{"compound": "Cs1 F5 Te1", "space_group": "#62", "method": "r2SCAN+rVV10", "unit cell volume [Å³]": 528.1, "number of formula units Z": 4}
{"compound": "Bi4 S9 Sb2", "space_group": "#15", "method": "r2SCAN+rVV10", "unit cell volume (Z = 4) [Å³]": 1663, "volume per atom [Å³]": 27.72}
{"compound": "Ca1 O6 Pb1 Ru2", "space_group": "#121", "method": "MACE-MPA-0 (machine-learned potential)", "unit cell volume (Z = 2) [Å³]": 246.9, "volume per atom [Å³]": 12.35}
{"compound": "C11H18N4S3", "space_group": "P21", "method": "r2SCAN+rVV10", "unit cell volume [Å³]": 679.0, "number of formula units Z": 2, "volume per atom [Å³]": 9.430}